1. NbFe3Ga2(10-10) surface in P-3m1, 7.1 Å film: PBEsol+DMFT electronic heat capacity coefficient γ 73.32 mJ/(mol K²)